First-principles data

Compound, Symmetry, Functional, Remark, Result
SrMgO2, "R-3m, #166", PET-OMat-S (machine-learned potential), -, cell volume (hexagonal axes) 161.5 Å³; number of formula units Z 3; volume per atom 13.46 Å³
Ba2SrAs2, "P-3m1, #164", MACE-MPA-0 (machine-learned potential), -, cell volume 185.5 Å³; number of atoms in the cell 5; volume per atom 37.11 Å³
BaNbAuAs2, "I-4m2, #119", PBEsol, -, cell volume 231.7 Å³; number of formula units Z 2; volume per atom 23.17 Å³
Cs2CaZn2Se2S2, "C2/m, #12", HSE06, -, cell volume 515.3 Å³; number of atoms in the cell 18; volume per atom 28.63 Å³
LiAl5As4Se2, "Pmc21, #26", r²SCAN+rVV10, -, cell volume (24 atoms) 547.2 Å³
SrBeAsH, "P3m1, #156", r2SCAN, -, cell volume 65.37 Å³; number of atoms in the cell 4; volume per atom 16.34 Å³
Re6BeB2, P6222, r2SCAN, -, cell volume 630.2 Å³; number of atoms in the cell 54
antiperovskite Sc3AlC, "Pm-3m, #221", PBE, -, cell volume (Z = 1) 91.50 Å³
Sr3MoO6, "R-3, #148", PBEsol, -, "cell volume (hexagonal axes, Z = 6) 938.4 Å³"
YZr2N, "Cmmm, #65", r2SCAN, -, cell volume 159.3 Å³; number of formula units Z 2; volume per atom 19.91 Å³
MnZn3, "Pm-3m, #221", PBEsol, not the ground state, cell volume 52.15 Å³; number of atoms in the cell 4
TiTa3C4, "Pm-3m, #221", r2SCAN, -, cell volume 87.04 Å³; number of formula units Z 1
Sr8SnPbO12, R-3, optPBE-vdW, -, "cell volume (hexagonal axes, Z = 3) 1075 Å³; volume per atom 16.29 Å³"
Ti4FeZn, "P4/mmm, #123", HSE06, -, cell volume (Z = 1) 90.48 Å³
MgAuF5, "P-1, #2", r2SCAN, -, cell volume 95.48 Å³; number of atoms in the cell 7
Ba2SrCu6Ga3, C2/m, HSE06, -, cell volume (24 atoms) 542.4 Å³